{"compound": "Br6 Co1 Mo1", "space_group": "P1, #1", "method": "r²SCAN+U+rVV10", "volume of the unit cell (8 atoms) [Å³]": 224.5, "volume per atom [Å³]": 28.06}
{"compound": "N26 Sb1 Y27", "space_group": "Fm-3m, #225", "method": "r²SCANh", "volume of the unit cell [Å³]": 3272, "number of formula units Z": 4}
{"compound": "WTeO6", "space_group": "P2/m", "method": "PET-OMat-S (machine-learned potential)", "volume of the unit cell (24 atoms) [Å³]": 366.1}
{"compound": "Ca1 In1 Na1 Sb2", "space_group": "Cmc2_1, #36", "method": "HSE06", "volume of the unit cell [Å³]": 583.4, "number of atoms in the cell": 20, "volume per atom [Å³]": 29.17}
{"compound": "Ge1 Nb2 V3", "space_group": "P6_3/mmc, #194", "method": "r2SCAN", "volume of the unit cell (Z = 2) [Å³]": 179.8}
{"compound": "Po1 Zn1", "space_group": "F-43m, #216", "method": "PBEsol+SOC", "volume of the unit cell [Å³]": 252.1, "number of atoms in the cell": 8}
{"compound": "WOCl3", "space_group": "Imm2", "method": "r²SCAN+rVV10", "volume of the unit cell [Å³]": 447.8, "number of formula units Z": 4}
{"compound": "C5 Ge1 Si6", "space_group": "P3m1, #156", "method": "GFN1-xTB (tight binding)", "volume of the unit cell [Å³]": 160.7, "number of atoms in the cell": 12}